Simulation summary

* Cd₂PbTe₃ (#44): PBEsol unit cell volume 455.6 Å³, number of atoms in the cell 12, volume per atom 37.97 Å³
* Au₄PdSc (#12): r²SCAN unit cell volume (12 atoms) 206.9 Å³, volume per atom 17.24 Å³
* ZrSc₂Te₄ (#12): r2SCAN+rVV10 unit cell volume (Z = 2) 394.5 Å³
* rutile TiO₂ (#136): r2SCAN+U unit cell volume (Z = 2) 62.70 Å³
* half-Heusler NiTbSb: MACE-MPA-0 (machine-learned potential) unit cell volume (12 atoms) 259.7 Å³, volume per atom 21.64 Å³
* Ta₂MgS₄ (#58): r²SCAN unit cell volume 251.6 Å³, number of formula units Z 2
* MnCoLiO₄ (#74): r2SCAN+U unit cell volume (28 atoms) 259.6 Å³
* TaUCsS₆ (#67): r²SCAN unit cell volume 1386 Å³, number of formula units Z 4
* NbCu5 (R-3c): r²SCAN unit cell volume (hexagonal axes, Z = 6) 457.6 Å³
* MnCo₂KCl₈ (#148): r2SCAN+U+rVV10 unit cell volume (hexagonal axes, 36 atoms) 860.8 Å³
* CsRbAl2S4 (C2): PET-MAD-S 1.6 (machine-learned potential) unit cell volume 480.6 Å³, number of formula units Z 2
* Ta4NiPt (I422): vdW-DF-cx unit cell volume 196.4 Å³, number of formula units Z 2
* C₆N₆S₃ (#4): r2SCAN+D3(BJ) unit cell volume (Z = 2) 489.0 Å³
* Cr₂SiO₄ (#141): r2SCAN+U unit cell volume (28 atoms) 329.8 Å³
* AgTa₃ (#123): PBEsol unit cell volume 69.84 Å³, number of formula units Z 1
* Ga2Al2PSb3 (P-4m2): PBEsol unit cell volume 213.4 Å³, number of formula units Z 1, volume per atom 26.67 Å³